Simulation summary

rutile IrO2 by HSEsol → unit cell volume (6 atoms) 61.98 Å³
TiWCoCu (space group Pmmm) by HSEsol → unit cell volume 51.12 Å³, number of formula units Z 1
EuMgBi2 (space group I4/mmm, no. 139) by r2SCAN meta-GGA → unit cell volume (16 atoms) 489.0 Å³
CuMgZnInSe4 (space group I-4, no. 82) by r²SCAN+rVV10 → unit cell volume 387.2 Å³, number of formula units Z 2
Ni5TlP (space group P4/mmm, no. 123) by HSE06 hybrid DFT → unit cell volume 86.64 Å³, number of formula units Z 1
RbSbO2 (space group C2/c, no. 15) by r2SCAN meta-GGA → unit cell volume (Z = 4) 337.4 Å³
Ti4RhAu7 (space group C2/m, no. 12) by r2SCAN meta-GGA → unit cell volume (24 atoms) 401.5 Å³, volume per atom 16.73 Å³
Ga3SnTe4 (space group C2/m, no. 12) by r²SCAN+rVV10 → unit cell volume (Z = 4) 1029 Å³, volume per atom 32.16 Å³
Ba2MgSn2 (space group C2/m, no. 12) by r2SCAN meta-GGA → unit cell volume (Z = 4) 707.5 Å³
Hg5STe4 (space group Imm2, no. 44) by DFT (PBEsol) → unit cell volume 651.9 Å³, number of formula units Z 2, volume per atom 32.59 Å³
LiMg3La2Pd4 (space group C222, no. 21) by DFT (PBEsol) → unit cell volume (Z = 2) 408.6 Å³
Nb2GeSe (space group Imm2) by DFT (PBE) → unit cell volume (8 atoms) 142.4 Å³
Sn6C5Ge (space group Pmm2, no. 25) by r2SCAN meta-GGA → unit cell volume (12 atoms) 213.7 Å³
Ti (space group Fm-3m, no. 225) by DFT-LDA → unit cell volume 63.94 Å³, number of atoms in the cell 4
ZnLa (space group Pm-3m, no. 221) by MACE-MPA-0 (machine-learned potential) → unit cell volume 53.30 Å³, number of atoms in the cell 2
Y2AgS (space group Cmcm, no. 63) by r2SCAN meta-GGA → unit cell volume 369.3 Å³, number of formula units Z 4